Simulation summary

Pd6Au3Al [P21/m]; r²SCAN; average Bader volume of Pd 16.1 Å3; average Bader volume of Au 17.6 Å3; average Bader volume of Al 5.9 Å3
CdFr2Te2 [Ibam]; r2SCAN+rVV10; average Bader volume of Fr 47.8 Å3; average Bader volume of Cd 22.1 Å3; average Bader volume of Te 55.1 Å3
Ru3Ni3Nb2 [Pmmm]; r²SCAN; average Bader volume of Nb 12.1 Å3; average Bader volume of Ni 11.9 Å3; average Bader volume of Ru 15.5 Å3
RhNiO2 [Pmmm]; r2SCAN+U; average Bader volume of Ni 10.5 Å3; average Bader volume of Rh 13.9 Å3; average Bader volume of O 9.3 Å3
IrMnYbGe2 [I-4m2]; r²SCAN; average Bader volume of Yb 15.7 Å3; average Bader volume of Mn 12.2 Å3; average Bader volume of Ir 22.6 Å3; average Bader volume of Ge 18.5 Å3
DyFeB4 [Pbam]; r²SCAN; average Bader volume of Dy 13.2 Å3; average Bader volume of Fe 9.8 Å3; average Bader volume of B 8.6 Å3
ordered Mg0.5Zn2.5Rh2 [C2/m]; r²SCAN; average Bader volume of Mg 5.0 Å3; average Bader volume of Rh 18.0 Å3; average Bader volume of Zn 11.9 Å3
VBaRbS4 [P21/m]; r2SCAN+rVV10; average Bader volume of Rb 28.2 Å3; average Bader volume of Ba 26.2 Å3; average Bader volume of V 9.5 Å3; average Bader volume of S 33.3 Å3